Simulation summary

Q: What does r2SCAN meta-GGA give for barium sulfate (BaSO4) (No. 62)?
A: The total magnetization is 0.00 μB per formula unit.

Task: estimate the HSEsol result for SbAs3Te6 (Cm).
Answer: total spin moment 0.00 μB per formula unit

Task: estimate the r²SCAN+rVV10 result for Ga2PTe (No. 160).
Answer: net magnetic moment 0.00 μB per formula unit

Q: What does DFT (PBE) give for vanadium iron boride (VFeB) (No. 51)?
A: The magnetic moment is 0.00 μB per formula unit.